DFT results

NaCuAl2S4 (Pc) was studied in r2SCAN meta-GGA, where its magnetic moment equals 0.00 μB per formula unit.

Within r2SCAN meta-GGA, Pd3Te8 (R-3) is found to have a magnetic moment of 0.00 μB per formula unit.